CoRh6V2 (space group Fmmm) / r2SCAN / energy above the hull (EAH) 89 meV per atom / cohesive energy E_c 5.48 eV atom⁻¹ / total DOS at the Fermi energy 0.70 per eV per atom / γ_bare 14.94 mJ/(mol K²) / crystal density 10.83 g/cm^3
Nb3Ti3Zr (space group P21/m) / r2SCAN / energy above the hull (EAH) 84 meV per atom / cohesive energy E_c 5.49 eV atom⁻¹ / total DOS at the Fermi energy 1.28 per eV per atom / γ_bare 21.14 mJ/(mol K²) / crystal density 6.62 g/cm^3
Mn3Sc2W (space group C2/m) / r2SCAN / energy above the hull (EAH) 110 meV per atom / cohesive energy E_c 4.28 eV atom⁻¹ / total DOS at the Fermi energy 0.91 per eV per atom / γ_bare 12.84 mJ/(mol K²) / crystal density 7.24 g/cm^3 / formation energy E_f calculated with spin–orbit coupling (SOC) 0.009 eV atom⁻¹
Ni8Sb (space group I4/mmm) / r2SCAN / energy above the hull (EAH) 56 meV per atom / cohesive energy E_c 4.42 eV atom⁻¹ / total DOS at the Fermi energy 1.07 per eV per atom / γ_bare 22.59 mJ/(mol K²) / crystal density 9.55 g/cm^3 / formation energy E_f calculated with spin–orbit coupling (SOC) 0.000 eV atom⁻¹
Fe4MoTa (space group P-3m1) / r2SCAN / energy above the hull (EAH) 94 meV per atom / cohesive energy E_c 5.35 eV atom⁻¹ / total DOS at the Fermi energy 0.79 per eV per atom / γ_bare 11.10 mJ/(mol K²) / crystal density 10.45 g/cm^3 / formation energy E_f calculated with spin–orbit coupling (SOC) 0.022 eV atom⁻¹
InLa3Si (space group Fmm2) / r2SCAN / energy above the hull (EAH) 0.0 meV per atom / cohesive energy E_c 4.42 eV atom⁻¹ / total DOS at the Fermi energy 0.59 per eV per atom / γ_bare 6.95 mJ/(mol K²) / crystal density 6.02 g/cm^3
Nb2Te6Ti (space group C2/m) / r2SCAN+rVV10 / energy above the hull (EAH) 23 meV per atom / cohesive energy E_c 4.34 eV atom⁻¹ / total DOS at the Fermi energy 0.50 per eV per atom / γ_bare 10.62 mJ/(mol K²) / crystal density 6.76 g/cm^3 / formation energy E_f calculated with spin–orbit coupling (SOC) -0.615 eV atom⁻¹
IPb2Sb (space group R-3m) / PET-OMAD-S (machine-learned potential) / lowest Γ-point phonon frequency excluding acoustic modes (imaginary reported as negative) 42.39 cm^-1 / mean coefficient of linear thermal expansion at T = 300 K 20.82 ppm/K / mode-averaged Grüneisen parameter at T = 300 K 1.756 / C_p(300 K) 102.12 J/(mol K) / S(298.15 K) 233.04 J/(mol K)
MnTa4 (space group I4/m) / r2SCAN / energy above the hull (EAH) 62 meV per atom / cohesive energy E_c 7.01 eV atom⁻¹ / total DOS at the Fermi energy 0.79 per eV per atom / γ_bare 9.30 mJ/(mol K²) / crystal density 15.61 g/cm^3 / formation energy E_f calculated with spin–orbit coupling (SOC) -0.006 eV atom⁻¹
C2Sn2Ti3V (space group P3m1) / PBEsol+DMFT / linear specific heat coefficient γ 14.288 mJ/(mol K²)
ordered Ga0.6Al0.4 (space group P-1) / r2SCAN / energy above the hull (EAH) 114 meV per atom / cohesive energy E_c 3.03 eV atom⁻¹ / total DOS at the Fermi energy 0.36 per eV per atom / γ_bare 0.85 mJ/(mol K²) / crystal density 5.15 g/cm^3
Ta12W (space group R-3m) / r2SCAN / energy above the hull (EAH) 100 meV per atom / cohesive energy E_c 7.88 eV atom⁻¹ / total DOS at the Fermi energy 0.57 per eV per atom / γ_bare 17.6 mJ/(mol K²) / crystal density 16.29 g/cm^3 / formation energy E_f calculated with spin–orbit coupling (SOC) 0.073 eV atom⁻¹
rutile-type cobalt difluoride (CoF2) / r2SCAN+U / C_V at 50 K 10.5 J/(mol K) / C_V at 100 K 30.0 J/(mol K) / C_V at 200 K 54.3 J/(mol K) / C_V at 298 K 63.9 J/(mol K) / C_V at 600 K 71.7 J/(mol K) / C_V at 1000 K 73.8 J/(mol K); vs lab value: heat capacity = 68.8 J/(mol K) (single crystal, 298 K)
TbInO3 (space group P63cm) / r2SCAN / vib. entropy (50 K) 8.0 J/(mol K) / vib. entropy (100 K) 29.0 J/(mol K) / vib. entropy (200 K) 73.0 J/(mol K) / vib. entropy (298 K) 109.5 J/(mol K) / vib. entropy (600 K) 186.5 J/(mol K) / vib. entropy (1000 K) 248.0 J/(mol K)
Co2Ga3Zr (space group P6/mmm) / r2SCAN / energy above the hull (EAH) 76 meV per atom / cohesive energy E_c 4.27 eV atom⁻¹ / total DOS at the Fermi energy 0.34 per eV per atom / γ_bare 4.80 mJ/(mol K²) / crystal density 8.10 g/cm^3
SrO (space group P63/mmc) / PBEsol / lowest Γ-point phonon frequency excluding acoustic modes (imaginary reported as negative) 125.0 cm^-1 / mean coefficient of linear thermal expansion at T = 300 K 9.886 ppm/K / linear thermal expansivity normal to the c-axis at 300 K 7.980 ppm/K / CTE ∥ c at 300 K 13.70 ppm/K / mode-averaged Grüneisen parameter at T = 300 K 1.217 / C_p(300 K) 44.80 J/(mol K); vs lab value: SrO (Fm-3m): linear thermal expansion coefficient = 13.9 10⁻⁶/K (293 to 1473 K), heat capacity = 44.5 J/(mol K) (298.15 K); SrO (rock salt, Fm-3m): linear thermal expansion coefficient = 14.2 10⁻⁶/K, Grüneisen parameter = 1.733 (296 K, thermodynamic, from expansion, bulk modulus and heat capacity)